Computed values

Compound  Space group  System  Functional  Result
La3Ge3Cl2  C2/m  -  r²SCAN+rVV10  4p-projected electron count per Ge site in the occupied bands 2.7; occupied Ge 4p band centre relative to EF -2.70 eV; 3p-projected electron count per Cl site in the occupied bands 5.3; occupied Cl 3p band centre relative to EF -5.89 eV
Hf4ZnGe  P4/mcc  -  r²SCAN  CIELAB lightness L* 74; a* 1; b* (CIELAB color) 1; CIELAB chroma C* 1
zirconium(IV) nitride (Zr3N4)  Pnma  vanadium-for-zirconium substitution, Wyckoff 4c, x = 0.07, y = 0.25, z = 0.12, at equilibrium with the competing phases the host would decompose into  r²SCAN with HSE06 band edges  defect formation energy of the 0 charge state for EF at the valence band edge 1.40 eV; defect formation energy of the -1 charge state for EF at the valence band edge 3.06 eV
SrNiF6  R-3m  -  r²SCAN+U  E_above_hull 0.0 meV per atom; crystal density 4.48 g/cm3
Sr2MgNi4Sn3  P-4m2  -  r²SCAN  volume per atom 20.6 Å^3/atom
Lu4HfO8  Cmcm  -  r²SCAN  E_form -3.78 eV per atom
Sr3Al2Sn2  Immm  electrons  HSE06 + spin-orbit coupling  thermopower at 600 K for a doping level of 1e+18 cm⁻³ -4 uV/K; thermopower at 600 K for a doping level of 1e+19 cm⁻³ -4 uV/K; thermopower at 600 K for a doping level of 1e+20 cm⁻³ -4 uV/K; thermopower at 600 K for a doping level of 1e+21 cm⁻³ -1 uV/K
Mn3Co4Ni5  Amm2  -  r²SCAN  DOS within ~0.4 eV of EF 0.709 states/eV per atom; near-EF spin polarization -47.95 %; largest atomic spin magnetic moment 3.602 μ_B
VO(SeO4)  C2/c  -  r²SCAN  E_form -1.43 eV per atom
LaZn2Ge2  I4/mmm  -  r²SCAN  bulk elastic modulus 79 GPa
Fr3MoF8  I-42m  -  r²SCAN+U  4d-projected electron count per Mo site in the occupied bands 3.1; occupied Mo 4d band centre relative to the VBM -4.72 eV; 2p-projected electron count per F site in the occupied bands 5.6; occupied F 2p band centre relative to the VBM -3.33 eV
Sr2TiAlO6  Fm-3m  -  r²SCAN  λ 0.158; electron mean free path λ (300 K) 7.276 nm
C18H20MnN4O8  P-1  -  r²SCAN+rVV10  E_above_hull 185 meV per atom; cohesive energy Ec 4.94 eV per atom; crystal density 1.70 g/cm3
Be2C  Fm-3m  interstitial H  r²SCAN with HSE06 band edges  trap level Et − Ev (+/-) 1.51 eV; trap depth Ec − Et (+/-) 0.40 eV
V4GaC2S  P-6m2  -  r²SCAN  magnetic moment per atom 0.00 μ_B/atom
ScCu4Zn2  I4/mmm  -  r²SCAN  worst-axis ρ0λ 10.8 ×10⁻¹⁶ Ω m²